Simulation summary

crystal, symmetry, theory, result
vacancy-ordered double perovskite rubidium hexabromostannate(IV), -, vdW-DF-cx, unit-cell volume 1207 Å³; number of formula units Z 4; volume per atom 33.52 Å³
NpSi2, I41/amd, r2SCAN, volume of the unit cell 227.8 Å³; number of atoms in the cell 12
cubic LiPdAl₂, "Fm3̄m, no. 225", PET-OMat-S (machine-learned potential), unit cell volume (16 atoms) 227.3 Å³
monoclinic ordered Hf₀.₂₅Zr₀.₇₅O₂, "C2/m, no. 12", PBE, cell volume (24 atoms) 312.4 Å³
rhombohedral barium carbonate, "R32, no. 155", r2SCAN, unit cell volume (hexagonal axes) 254.8 Å³; number of formula units Z 3
hexagonal SrCuP, "P6₃/mmc, no. 194", HSE06, cell volume 125.5 Å³; number of atoms in the cell 6
orthorhombic BaCaSn₂O₆, "Pmm2, no. 25", rigid-ion Morse (force field), volume of the unit cell 135.0 Å³; number of atoms in the cell 10
Cd8S7Se, P3m1, MACE-MPA-0 (machine-learned potential), unit cell volume 428.4 Å³; number of atoms in the cell 16